{"formula": "Hf4Zr4Mo3WIr4", "sg": "P-43m", "case": "biaxially strained by +3% in the (001) plane, cell otherwise fixed", "xc": "PET-MAD-S 1.6 (machine-learned potential)", "strain energy [meV per atom]": 36.86, "average in-plane normal stress (+ tensile, − compressive) [GPa]": 10.51}
{"formula": "YSc2GaN4", "sg": "Cmmm", "case": "(001)-plane biaxial strain: -1.6%", "xc": "PET-OMat-S (machine-learned potential)", "strain energy [meV per atom]": 7.113, "average in-plane normal stress (+ tensile, − compressive) [GPa]": -6.024}
{"formula": "MgTiN2", "sg": "R-3m", "case": "+3% biaxial strain in the (0001) plane, other dimensions held", "xc": "DFT (PBEsol)", "strain energy [meV per atom]": 29.19, "average in-plane normal stress (+ tensile, − compressive) [GPa]": 15.44}
{"formula": "Pb2Sn2SSe3", "sg": "Pmm2", "case": "-1.5% uniaxial strain along [010]", "xc": "DFT (PBEsol)", "strain energy [meV per atom]": 2.827, "stress along the uniaxial loading direction (positive for tension) [GPa]": -2.337}
{"formula": "CsCdTlCl6", "sg": "P312", "case": "(0001)-plane biaxial strain: -1.5%", "xc": "rev-vdW-DF2", "strain energy [meV per atom]": 1.279, "average in-plane normal stress (+ tensile, − compressive) [GPa]": -0.362}
{"formula": "ilmenite-type zinc metatitanate", "case": "(0001)-plane biaxial strain: +1.2%", "xc": "SG4", "strain energy [meV per atom]": 3.436, "average in-plane normal stress (+ tensile, − compressive) [GPa]": 4.697}
{"formula": "In3AlP3Sb", "sg": "Pmm2", "case": "biaxially strained by +3% in the (100) plane, cell otherwise fixed", "xc": "PET-OMat-S+D3(BJ) (machine-learned potential)", "strain energy [meV per atom]": 20.03, "average in-plane normal stress (+ tensile, − compressive) [GPa]": 3.824}
{"formula": "Ge5Si4C", "sg": "Imm2", "case": "(001)-plane biaxial strain: +3%", "xc": "MACE-MPA-0 (machine-learned potential)", "strain energy [meV per atom]": 10.67, "average in-plane normal stress (+ tensile, − compressive) [GPa]": 2.877}
{"formula": "Hf2CN4", "sg": "P-3m1", "case": "-2% uniaxial deformation along [0001]", "xc": "DFT (PBEsol)", "strain energy [meV per atom]": 4.299, "stress along the uniaxial loading direction (positive for tension) [GPa]": -5.424}
{"formula": "MgMoN2", "sg": "P63/mmc", "case": "+0.8% biaxial strain in the (11-20) plane", "xc": "SCAN", "strain energy [meV per atom]": 2.242, "average in-plane normal stress (+ tensile, − compressive) [GPa]": 4.717}
{"formula": "K2NiF4-type distrontium titanate", "case": "under +3% shear between [100] and [001]", "xc": "DFT (PBEsol)", "strain energy [meV per atom]": 2.646, "shear component of the stress tensor [GPa]": 2.112}
{"formula": "Ba3Sr5Ti8O24", "sg": "P4/mmm", "case": "biaxially strained by +3% in the (110) plane, cell otherwise fixed", "xc": "DFT (r2SCAN)", "strain energy [meV per atom]": 24.20, "average in-plane normal stress (+ tensile, − compressive) [GPa]": 9.981}
{"formula": "MoSnO4", "sg": "P213", "case": "+3% biaxial strain in the (001) plane", "xc": "DFT (PBEsol)", "strain energy [meV per atom]": 3.172, "average in-plane normal stress (+ tensile, − compressive) [GPa]": 0.908}
{"formula": "potassium tetrachloroplumbate(II)", "sg": "C2/m", "case": "(001)-plane biaxial strain: +1.6%", "xc": "DFT (r2SCAN)", "strain energy [meV per atom]": 1.041, "average in-plane normal stress (+ tensile, − compressive) [GPa]": 0.435}
{"formula": "In4Al3As2Sb5", "sg": "R3m", "case": "+1% uniaxial strain along [0001]", "xc": "hybrid DFT (HSE06)", "strain energy [meV per atom]": 0.873, "stress along the uniaxial loading direction (positive for tension) [GPa]": 0.918}
{"formula": "MoMn2Al", "sg": "Fm-3m", "case": "biaxially strained by -4.5% in the (001) plane, cell otherwise fixed", "xc": "MACE-MPA-0 (machine-learned potential)", "strain energy [meV per atom]": 85.39, "average in-plane normal stress (+ tensile, − compressive) [GPa]": -26.88}